| Formula | Space group | Theory | Result |
|---|---|---|---|
| cubic Al3GaSb4 | P-43m, cubic | DFT (r2SCAN) | unit-cell volume 234.0 Å³; number of formula units Z 1 |
| monoclinic C18H8O2S2 | P2_1/c, monoclinic | r²SCAN+rVV10 | unit-cell volume 615.6 Å³; number of atoms in the cell 60; volume per atom 10.26 Å³ |